Calculated properties

- tetragonal CaNi₂SiP₂ in I4/mmm: r2SCAN ΔEf -0.3 eV per atom
- hexagonal calcium hydride in P6₃/mmc: HSE06+D3 ΔEf -0.4 eV per atom [observed: CaH2 (Pnma): formation enthalpy = -186 kJ/mol (298 K, standard heat of formation)]